| compound | space group | system | method | remark | result |
|---|---|---|---|---|---|
| CsK2Cd2Cl7 | I4/mmm | - | r2SCAN+rVV10 | - | splitting of the top two valence bands 0.01 eV |
| Al3CuTi2 | R-3m, no. 166 | biaxially strained by +2.25% in the (11-20) plane | EAM (force field) | doubtful: it relaxed to a cell whose proportions differ from the given one's by over 8% | lowest optical phonon frequency at Γ (imaginary shown as negative) -61.68 cm-1 |
| ZnSr2SbP | Cmc21, no. 36 | - | r2SCAN+rVV10 | - | centroid of the Sr-projected phonon DOS 107 cm-1; centroid of the Zn-projected phonon DOS 141 cm-1; centroid of the Sb-projected phonon DOS 107 cm-1; centroid of the P-projected phonon DOS 226 cm-1 |
| Na2TlNbO4 | I-42m | - | PBEsol | - | electron effective mass m* 0.64 m0 |
| Al2(CN2)3 | R-3c | O on N's site, in equilibrium with the phases into which the crystal would decompose | r2SCAN with HSE06 band edges | further charges may be stable | ΔHf (EF = E_VBM + Eg/2) 1.95 eV |
| Cd3Hg2Au2Rh | C2/m, no. 12 | - | PBEsol | - | volume per atom 19.9 Å³ per atom |
| MoKAs | P63/m, no. 176 | - | r2SCAN | - | calculated smallest direct gap 0.11 eV |
| Y2Ru5B4 | Fmmm | - | r2SCAN | - | shortest Ru–B bond length 2.10 Å; shortest Y–Ru bond length 3.02 Å |
| CaGe2NbO7 | C2 | - | r2SCAN shifted to the HSE06 gap | - | long-wavelength index of refraction 1.91; electronic contribution to the dielectric constant 3.65; refractive index at a wavelength of 589 nm 2.18; long-wavelength refractive-index anisotropy 0.040; Δn(589 nm) 0.302; lowest photon energy with direct absorption coefficient α_dir ≥ 1 μm⁻¹ 2.21 eV |
| cubic CaTe (100)/tetragonal HfO2 (001) junction | - | - | r2SCAN+rVV10 | - | interfacial work of separation 0.758 J m-2; minimum atom–atom distance between film and substrate 2.25 Å; interface dipole -0.417 eV |
| Co3B (tricobalt boride) | Pnma, no. 62 | (100) facet, t_film = 7.6 Å | PBEsol | - | magnetic moment per atom 0.89 μB/atom |
| SbIn3S4Te2 | Cm, no. 8 | -0.8% axial strain in the [001] direction | r2SCAN | - | calculated band gap 1.76 eV |
| TlPtH2Cl8 | C2/m | - | r2SCAN+rVV10 | - | principal EFG component Vzz at the Tl site -18.3 ×10²¹ V/m²; (Vxx − Vyy)/Vzz at the Tl site 0.62; principal EFG component Vzz at the H site 1.53 ×10²¹ V/m²; (Vxx − Vyy)/Vzz at the H site 0.07; modulus of the hydrogen nuclear quadrupole coupling e²Qq/h 0.106 MHz; highest nuclear quadrupole resonance frequency of hydrogen 0.081 MHz |
| IrP (iridium monophosphide) | Pnma, no. 62 | - | r2SCAN | - | mass density 12.81 g/cm³; mean NN distance 2.318 Å; lattice constant a 5.562 Å; cell length b 3.627 Å; unit-cell parameter c 5.735 Å; average Ir-site bond length (6 nearest neighbors) 2.488 Å |
| GaV2C MAX phase | - | - | r2SCAN | - | plasma frequency along the a axis 4.5 eV; plasma energy along the c axis 2.8 eV |
| Ti3Nb2Pd | P4/mmm | - | r2SCAN | - | Ti 3d partial density of states at the Fermi level per eV per Ti atom 1.00; Nb 4d partial density of states at the Fermi level per eV per Nb atom 1.09; Pd 4d partial density of states at the Fermi level per eV per Pd atom 0.16 |
| Ir2ZrAl | I4/mmm | - | r2SCAN | - | modulus of the aluminum nuclear quadrupole coupling e²Qq/h 1.56 MHz; highest nuclear quadrupole resonance frequency of aluminum 0.467 MHz |
| GaBi (gallium bismuthide) | P4/nmm, no. 129 | - | r2SCAN+rVV10 | - | optical reflectivity R at 450 nm 71 %; optical reflectivity R at 550 nm 73 %; optical reflectivity R at 633 nm 71 %; optical reflectivity R at 650 nm 71 % |
| monoclinic sodium hexafluoroscandate | - | point defect Sc_i | HSE06 | - | charge-state transition level (+/0) referenced to the VBM 8.07 eV; donor ionization energy (+/0) 1.26 eV |
| Co2P2SeS | P21, no. 4 | - | LDA | doubtful: it includes the strain energy of another functional's geometry | ΔEf -0.62 eV atom⁻¹ |
| Cu2PtNiSr4P4 | Imm2, no. 44 | - | r2SCAN | without LO-TO splitting | top zone-centre optical mode 320 cm-1 |
| Sc7Sb | Fm-3m, no. 225 | - | r2SCAN | - | mean net atomic charge of Sb from Bader analysis -2.25 e |
| Zr48Ge16C | P2, no. 3 | spin-unpolarized | r2SCAN | - | ΔEf -0.59 eV atom⁻¹ |
| Bi4HfScCa2 | P2/m, no. 10 | (100) facet, terminated by half a layer of CaSc over Bi | r2SCAN+rVV10 | - | Sc surface-atom displacement along the outward normal, referenced to the slab center -0.64 Å; Ca surface-atom displacement along the outward normal, referenced to the slab center -0.49 Å |